{"compound": "K3CdF6", "space_group": "P-1", "method": "HSE06 hybrid DFT", "computed band gap [eV]": 0.8}
{"compound": "Zr2Ti2GeSi", "space_group": "P4mm", "method": "r2SCAN meta-GGA", "shear modulus [GPa]": 76.3, "Young's modulus [GPa]": 192, "Poisson ratio": 0.26, "density [g/cm³]": 5.83, "hydrostatic bulk modulus [GPa]": 131, "universal anisotropy index": 1.5}
{"compound": "Ba8Fe8O21", "space_group": "P1", "method": "r2SCAN+U", "elastic constant (C44) [GPa]": 47.9, "elastic constant (C55) [GPa]": 36.5, "elastic constant (C66) [GPa]": 59.9, "elastic constant (C14) [GPa]": -17.9, "elastic constant (C15) [GPa]": -3.0, "elastic constant (C16) [GPa]": 1.3}
{"compound": "Ti2SnO6", "space_group": "P-31m", "system": "interstitial Ti", "method": "r2SCAN with HSE06 band edges", "remark": "further charges may be stable", "emission width at 300 K (hole capture at charge +3) [eV]": 0.64}
{"compound": "Y2ZrAs3", "space_group": "I4/mmm", "system": "(110) surface, 11.2 Å film", "method": "DFT (PBEsol)", "work function [eV]": 3.7}
{"compound": "DyReB4", "space_group": "Pbam", "method": "r2SCAN meta-GGA", "absorption of a small sphere in water (400 to 700 nm) [μm²/μm³]": 12, "absorption of a small sphere in water (700 to 1350 nm) [μm²/μm³]": 5.0}
{"compound": "Sc2TiO5", "space_group": "P21/m", "system": "(001) surface", "method": "r2SCAN meta-GGA", "surface ionization energy [eV]": 6.3}
{"compound": "stannite-type Ag2ZnSnS4", "system": "Ag_{Zn}, in the growth that favours it most", "method": "r2SCAN with HSE06 band edges", "remark": "further charges may be stable", "formation energy with Fermi level at valence band top (charge +1) [eV]": 1.05, "formation energy with Fermi level at valence band top (charge -1) [eV]": 0.89}
{"compound": "SrAgZn2Al", "space_group": "Imm2", "method": "r2SCAN meta-GGA", "interband ε2 (3 eV)": 6.9, "interband ε2 (5 eV)": 3.6}
{"compound": "InFeGaF6", "space_group": "C2", "method": "DFT (PBEsol)", "volume [Å³/atom]": 16}
{"compound": "Sr2Ag(AsO4)2", "space_group": "C2/m", "method": "r2SCAN shifted to the HSE06 gap", "computed onset above band gap [eV]": 0.14, "onset of direct absorption at 10 per μm [eV]": 2.36, "direct absorption at 589 nm [per μm]": 0.00, "efficiency of an ideal solar cell 0.5 μm thick by direct absorption [%]": 6.7}
{"compound": "HgIn2GeAs4", "space_group": "I-4", "method": "r2SCAN meta-GGA", "energy of formation [eV/atom]": -0.2}